First-principles data

ordered Hg$_{0.25}$Cd$_{0.75}$O (space group Pmn2$_{1}$, no. 31) / r²SCAN / phonon free energy at 50 K: 43 meV per atom / phonon free energy at 100 K: 38 meV per atom / phonon free energy at 200 K: 19 meV per atom / phonon free energy at 298 K: -9 meV per atom / phonon free energy at 600 K: -136 meV per atom / phonon free energy at 1000 K: -363 meV per atom
Ca5Al2Sb6 (space group Pbam) / r2SCAN+rVV10 / phonon free energy at 50 K: 27 meV per atom / phonon free energy at 100 K: 22 meV per atom / phonon free energy at 200 K: -1 meV per atom / phonon free energy at 298 K: -34 meV per atom / phonon free energy at 600 K: -181 meV per atom / phonon free energy at 1000 K: -434 meV per atom